Simulation summary

compound & space group & theory & result \\
\hline
NbTiCN & P2/m & r²SCAN & unit cell volume (8 atoms) 83.15 Å³ \\
BeO & Pnnm & r²SCAN & volume of the unit cell (24 atoms) 166.1 Å³ \\
Al5AgCo & R3m & r²SCAN & cell volume (hexagonal axes) 314.9 Å³; number of atoms in the cell 21; volume per atom 14.99 Å³ \\
Ga6SeS5 & Cm & SevenNet-l3i5+D3(BJ) (machine-learned potential) & cell volume V (24 atoms) 529.2 Å³; volume per atom 22.05 Å³ \\
B32 InLi & - & PBEsol & cell volume (Z = 8) 311.3 Å³ \\
Ag5Al2 & P-1 & PET-OMat-S (machine-learned potential) & cell volume 119.5 Å³; number of formula units Z 1 \\
AlMoB MAB phase & - & PBEsol & unit cell volume 137.8 Å³; number of atoms in the cell 12 \\
ZrHfBa2O6 & P4/mmm & r²SCAN & unit cell volume (10 atoms) 146.6 Å³ \\
HfLi2Rb2Se4 & C222 & r²SCAN & unit cell volume (18 atoms) 540.7 Å³; volume per atom 30.04 Å³ \\
Au7PtZr & Imm2 & SevenNet-0 (machine-learned potential) & conventional cell volume (18 atoms) 326.2 Å³ \\
Nb2NaRbO6 & Pm & MACE-MPA-0 (machine-learned potential) & cell volume V 140.1 Å³; number of formula units Z 1 \\
ZnMgLi2As2 & P-4m2 & PET-OMAD-S (machine-learned potential) & volume of the unit cell (6 atoms) 109.3 Å³ \\